CrPt3 (Pm-3m, #221), constrained to the CrAu3 lattice / PBEsol+DMFT / maximum PM-phase persistent d-shell moment: 4.170 Bohr magnetons / largest instantaneous d-shell magnetic moment: 4.288 Bohr magnetons
Cu3AgO4 (Fmmm, #69) / PBEsol+DMFT / maximum PM-phase persistent d-shell moment: 0.711 Bohr magnetons / largest instantaneous d-shell magnetic moment: 0.908 Bohr magnetons
Ti3In (Pm-3m, #221) / PBEsol+DMFT / maximum PM-phase persistent d-shell moment: 0.291 Bohr magnetons / largest instantaneous d-shell magnetic moment: 1.698 Bohr magnetons / quasiparticle mass renormalization: 1.322
Sr2FeNbO6 (Fm-3m, #225) / PBEsol+DMFT (remark: not the ground state) / maximum PM-phase persistent d-shell moment: 4.664 Bohr magnetons / largest instantaneous d-shell magnetic moment: 4.696 Bohr magnetons